Simulation summary

## AgMoO2(PO4) in P21/c, Si_{P} defect
the study of a defect (r2SCAN, along one configuration coordinate) results
full width at half height of the defect luminescence band at room temperature: 0.64 eV
defect Huang-Rhys factor S: 21.3